DFT results

At the r²SCAN+U level, K₃UCl₆ (space group No. 14) shows a magnetisation of 0.11 T.

At the DFT (r2SCAN) level, Ba₄Al₃TiO₄(PO₄)₄F₄ (space group No. 2) shows a magnetisation of 0.026 T and a spin polarisation at Fermi level of -100 %.

At the DFT (r2SCAN) level, MoFeNiIr (space group No. 119) shows a magnetisation of 0.60 T and a spin polarisation at Fermi level of -3 %.

According to r²SCAN+U, Cs₂NpB₂O₇ (space group No. 15) has a magnetisation of 0.056 T.